Simulation summary

## Pd7Al13 (Cm, no. 8), He at an interstitial site
r²SCAN results
remark: in a cell of 20 atoms
single-atom helium binding energy in the host: -1.20 eV
volume occupied by a single inserted He atom: 3.8 Å^3

## Pd6Al5 (Immm), interstitial He
r²SCAN results
single-atom helium binding energy in the host: -1.51 eV
volume occupied by a single inserted He atom: 5.5 Å^3
total magnetic moment of the cell with one extra He atom relative to the pristine cell: 0.00 μB

## 2H-NaTaS2, He at an interstitial site
r²SCAN results
single-atom helium binding energy in the host: -1.08 eV
volume occupied by a single inserted He atom: 7.3 Å^3